First-principles data

Q: What does HISS give for the strontium lanthanum hafnium oxide SrLa2HfO6 (R3, #146)?
A: The volume of the unit cell (hexagonal axes, Z = 3) is 474.1 Å³.

Task: estimate the PET-OMat-S (machine-learned potential) result for Cu2Zn intermetallic (I4/mmm, #139).
Answer: volume of the unit cell (6 atoms) 75.35 Å³

Task: estimate the HSE06 hybrid DFT result for Pd3TeS2 (R32, #155).
Answer: volume of the unit cell (hexagonal axes, Z = 6) 642.8 Å³

Q: What does PET-OMat-S (machine-learned potential) give for MnSbSe2Br (Pnma, #62) (remark: not the ground state)?
A: The volume of the unit cell is 530.3 Å³ and the number of formula units Z is 4.

Q: What does rigid-ion Morse (force field) give for ordered Mg0.2Zn0.8O (I4/mmm, #139)?
A: The volume of the unit cell is 183.0 Å³, the number of atoms in the cell is 20 and the volume per atom is 9.148 Å³.

Q: What does MACE-MPA-0 (machine-learned potential) give for the thallium indium titanium chloride Tl2InTiCl6 (R-3, #148)?
A: The volume of the unit cell (hexagonal axes, 30 atoms) is 938.3 Å³ and the volume per atom is 31.28 Å³.

Task: estimate the DFT (PBEsol) result for the gallium titanium oxide Ga4TiO8 (C2/m, #12).
Answer: volume of the unit cell (Z = 2) 291.8 Å³

Q: What does r2SCAN+rVV10 give for I-Cu2WS4?
A: The volume of the unit cell (14 atoms) is 294.4 Å³.

Q: What does PET-OMat-S (machine-learned potential) give for La2Zn17 intermetallic (R-3m, #166)?
A: The volume of the unit cell (hexagonal axes, 57 atoms) is 965.9 Å³ and the volume per atom is 16.95 Å³.

Task: estimate the r2SCAN meta-GGA result for Ta2Re intermetallic (P-3m1, #164).
Answer: volume of the unit cell 50.01 Å³ and number of formula units Z 1

Task: estimate the r2SCAN+rVV10 result for Li8(NO3)6(O2) (P21/c, #14).
Answer: volume of the unit cell 629.0 Å³, number of formula units Z 2 and volume per atom 9.250 Å³

Q: What does rev-vdW-DF2 give for Sn2SeTe3 (P3m1)?
A: The volume of the unit cell is 183.5 Å³, the number of formula units Z is 1 and the volume per atom is 30.59 Å³.

Q: What does BEEF-vdW give for Ru3HgSiGe (I4/mmm)?
A: The volume of the unit cell (Z = 4) is 356.8 Å³ and the volume per atom is 14.87 Å³.

Task: estimate the r2SCAN+rVV10+SOC result for GeTiO3 (P4mm).
Answer: volume of the unit cell (Z = 1) 61.70 Å³

Task: estimate the vdW-DF3-opt1 result for SrSnO3 (R-3c).
Answer: volume of the unit cell (hexagonal axes, 30 atoms) 401.0 Å³

Task: estimate the r2SCAN meta-GGA result for Sr2GeAsSb (P-1, #2).
Answer: volume of the unit cell (Z = 2) 320.8 Å³

Q: What does PET-OMAD-S (machine-learned potential) give for antipolar orthorhombic ZrO2?
A: The volume of the unit cell (Z = 8) is 266.8 Å³.

Q: What does DFT (PBEsol) give for Ta2MoCrN4 (P-6m2)?
A: The volume of the unit cell is 77.96 Å³ and the number of atoms in the cell is 8.

Task: estimate the PET-MAD-S 1.6 (machine-learned potential) result for Zr2TiCu intermetallic (P4/mmm, #123).
Answer: volume of the unit cell 75.45 Å³, number of formula units Z 1 and volume per atom 18.86 Å³

Task: estimate the r2SCAN meta-GGA result for Cu2TiSe2Te (Imm2).
Answer: volume of the unit cell (12 atoms) 281.1 Å³

Task: estimate the r2SCAN+rVV10 result for the sodium strontium antimonide NaSrSb (Pnma, #62).
Answer: volume of the unit cell (12 atoms) 378.7 Å³ and volume per atom 31.56 Å³

Q: What does DFT (PBEsol) give for Mn2FeC6As6 (P-31m, #162)?
A: The volume of the unit cell is 292.1 Å³ and the number of formula units Z is 1.

Q: What does PET-OMat-S (machine-learned potential) give for Ga4AlAs2P3 (Imm2)?
A: The volume of the unit cell (20 atoms) is 438.9 Å³.

Task: estimate the r2SCAN+rVV10 result for Rb6PtAu5SnSb3 (Pm, #6).
Answer: volume of the unit cell 518.7 Å³ and number of formula units Z 1